Computed values

Br9Ca2CdCs3 (P-3m1, #164)
functional: r2SCAN+rVV10
conventional cell volume: 527.2 Å³
number of atoms in the cell: 15